1. Ti6Sn2N (Fm-3m): DFT (r2SCAN) net magnetic moment 0.00 μB/formula unit
2. Ti3Ga2B4 (P-6m2): DFT (PBEsol) net magnetic moment 0.00 μB/formula unit